Q: What does PET-MAD-S 1.6 (machine-learned potential) give for Al1 Sb2 Tl1 (space group I$\bar{4}$2d)?
A: The unit cell volume is 530.9 Å³ and the number of formula units Z is 4.

Q: What does PET-MAD-S 1.6 (machine-learned potential) give for Cu1 S2 Y1 (space group Pnma)?
A: The volume of the conventional unit cell is 325.0 Å³ and the number of formula units Z is 4.

Q: What does PET-OMAD-S+D3(BJ) (machine-learned potential) give for Cr1 O6 Te1 (space group Pm)?
A: The cell volume V (8 atoms) is 115.5 Å³.

Task: estimate the DFT (r2SCAN) result for Cd1 Pb2 Sn1 Te4 (space group Imm2).
Answer: unit cell volume (32 atoms) 1045 Å³

Q: What does DFT (r2SCAN) give for BaFe2C2 (space group I4/mmm)?
A: The volume of the unit cell (10 atoms) is 137.9 Å³.

Q: What does DFT (r2SCAN) give for Hf1 Lu2 O5 (space group Cmcm)?
A: The conventional cell volume (32 atoms) is 477.1 Å³ and the volume per atom is 14.91 Å³.

Q: What does DFT (r2SCAN) give for Nb2 Ni3 Si1 (space group P2$_1$/m)?
A: The unit-cell volume (Z = 2) is 158.6 Å³.

Q: What does r²SCAN+D3(BJ) give for ordered Ta$_{0.25}$Nb$_{0.75}$S$_2$ (space group R$\bar{3}$m)?
A: The unit cell volume (hexagonal axes) is 713.4 Å³, the number of atoms in the cell is 36 and the volume per atom is 19.82 Å³.